Computed values

At the r²SCAN level, Ti2FePd9 [P4/mmm] shows a unit cell volume (Z = 1) of 175.8 Å³.
According to PET-OMAD-S+D3(BJ) (machine-learned potential), In2AlGaSe6 [P1] has a unit cell volume (10 atoms) of 250.3 Å³.
At the r²SCAN level, BaMg$_2$P$_2$ [P$\bar{3}$m1] shows a unit cell volume of 125.6 Å³ and a number of formula units Z of 1.
According to r²SCAN, Ca$_7$V$_4$O$_{17}$ [R$\bar{3}$m] has a unit cell volume (hexagonal axes) of 1186 Å³ and a number of formula units Z of 3.
At the r2SCAN+U level, lanthanum nickel manganite [Cc] shows a unit cell volume of 959.2 Å³ and a number of atoms in the cell of 80.
According to PET-OMat-S (machine-learned potential), AgCu$_2$AlO$_4$ [I$\bar{4}$2m] has a unit cell volume (Z = 2) of 185.6 Å³ and a volume per atom of 11.60 Å³.
According to PBE, Eu$_2$RhIr [Amm2] has a unit cell volume of 202.8 Å³, a number of formula units Z of 2 and a volume per atom of 25.35 Å³.
According to EAM (force field), MgPtNiAl [F$\bar{4}$3m] has a unit cell volume of 259.3 Å³, a number of atoms in the cell of 16 and a volume per atom of 16.21 Å³.
At the r2SCAN+rVV10 level, MgAtBr [C2/m] shows a unit cell volume of 386.0 Å³ and a number of atoms in the cell of 12.
According to PET-OMat-S (machine-learned potential), BaSrMg$_4$ [P6$_3$mc] has a unit cell volume of 388.9 Å³, a number of formula units Z of 2 and a volume per atom of 32.41 Å³.
At the PBEsol level, titanium [R$\bar{3}$m] shows a unit cell volume (hexagonal axes) of 150.5 Å³, a number of atoms in the cell of 9 and a volume per atom of 16.73 Å³.
According to r2SCAN+rVV10, LaNiAu$_2$ [Cmcm] has a unit cell volume of 310.2 Å³ and a number of atoms in the cell of 16.